Task: estimate the r²SCAN+U+rVV10 result for NaFe2(SO3)2(OH)·H2O (space group P-1).
Answer: elastic stiffness C44 17.8 GPa, elastic stiffness C55 20.9 GPa, elastic stiffness C66 26.3 GPa, elastic stiffness C14 -11.4 GPa, elastic stiffness C15 5.7 GPa and elastic stiffness C16 6.1 GPa

Q: What does r²SCAN+U give for NiZnP2O7 (space group P-1)?
A: The antiferromagnetic transition temperature is 9.0 K, the mean-field critical temperature is 17 K, the Curie–Weiss temperature is -1.9 K, the magnon band width is 6.3 meV, the maximum spin wave speed c_max is 1.7 km/s and the lowest spin-wave speed c_min is 0.58 km/s.

Q: What does r²SCAN with HSE06 band edges give for interstitial H in InY3O6 (space group R-3) (in the growth environment that most promotes this defect)?
A: The formation energy at the VBM for charge state +1 is -1.72 eV and the formation energy at the VBM for charge state -1 is 5.49 eV.

Q: What does r²SCAN+SOC give for Pt6NiTi (space group P4/mmm)?
A: The Ni orbital moment for magnetization along the c axis is 0.060 Bohr magnetons and the local orbital moment on Ni for spin quantisation along the a axis is 0.060 Bohr magnetons.

Q: What does rVV10 give for MoHfS2Te2 (space group P-6m2)?
A: The volume per atom is 24.3 A^3/atom.

Q: What does r2SCAN meta-GGA give for C8H4F4N2O4 (space group C2/c)?
A: The non-SOC r2SCAN band gap is 2.79 eV.

Task: estimate the DFT (PBEsol) result for NaAgI6 (space group P-1).
Answer: electron effective mass m* 0.79 m_0

Task: estimate the r²SCAN+SOC result for electrons in ScBiSe3 (space group P2_1/m) (remark: The undoped crystal's own electrons and holes change the coefficient by 10 μV/K or more up to 10¹⁸ per cm³ at 600 K and up to 10¹⁹ at 900 K, and the second set's often at heavier doping and lower temperature too. Those values hang on the gap, and on giving electrons and holes the same relaxation time. r2SCAN usually makes a gap too narrow. HSE06 gives these bands a gap of 0.84 eV).
Answer: S (300 K, doping 1e+18 cm⁻³) -445 μV K⁻¹, S (300 K, doping 1e+19 cm⁻³) -252 μV K⁻¹, S (300 K, doping 1e+20 cm⁻³) -95 μV K⁻¹ and S (300 K, doping 1e+21 cm⁻³) -20 μV K⁻¹